Simulation summary

Calculations on In(SH)Se (space group No. 36) with r2SCAN+rVV10 yield an energy above hull of 4 meV/atom, a cohesive energy of 3.19 eV/atom and a density of 4.47 g/cm³.
Calculations on C24H26N8 (space group No. 2) with r2SCAN+rVV10 yield an energy above hull of 210 meV/atom, a cohesive energy of 4.90 eV/atom and a density of 1.39 g/cm³.
Calculations on AmCmV2O8 (space group I-4m2) with r2SCAN meta-GGA yield an energy above hull of 1 meV/atom, a cohesive energy of 6.27 eV/atom, a density of 6.99 g/cm³, a net moment of 0.00 μB per formula unit and a formation energy with spin-orbit coupling of -3.097 eV/atom.
With r2SCAN meta-GGA, we obtain for CdGaBO4 (space group I-4) an energy above hull of 9 meV/atom, a cohesive energy of 5.12 eV/atom and a density of 5.20 g/cm³.